Calculated properties

We ran r2SCAN on NiCu3(0001) surface in R-3m, #166 (Cu termination above Cu and Ni) and found that its work function is 4.88 eV. When Cs3RbSn4Bi4 in Cm, #8 (-4.5% uniaxial strain along [001]) is calculated with r2SCAN, the average volume per atom is 42.6 Å3/atom. We ran r2SCAN on Ca2Pd6Sb3 in P-62m, #189 and found that its interband ε_2 at 3 eV is 8.6 and its interband ε_2 at 5 eV is 5.2. We ran G0W0 with spin-orbit coupling on germanium(II) oxide in P2_12_12_1, #19 and found that its calculated bandgap energy is 1.83 eV. When Zr vacancy in Zr3Sn2Se8 in C2/m (site 2a at 0 0 0, in the growth that favours it most) is calculated with r2SCAN+rVV10 with HSE06 band edges (remark: further charges may be stable), the E_form at the VBM (q = +4) is 2.48 eV, the E_form at the VBM (q = +2) is 2.20 eV, the E_form at the VBM (q = +1) is 2.15 eV, the E_form at the VBM (q = 0) is 2.17 eV, the E_form at the VBM (q = -2) is 2.31 eV and the E_form at the VBM (q = -4) is 2.46 eV. We ran HSE06 with spin-orbit coupling where it matters, averaged at 300 K, over all directions on AgGa2AsSe2 in Cc, #9 (carriers: holes) and found that its average effective mass of holes with the HSE06 hybrid functional is 0.53 m_e. We ran r2SCAN on the (100) surface of ScFeSi in Pnma (ending in Sc over Fe) and found that its direction-averaged surface stress (tensile positive) is 1.2 N/m. When Sc3Pt4In4 in Immm, #71 is calculated with r2SCAN, the D(E_F) is 0.34 per eV per atom.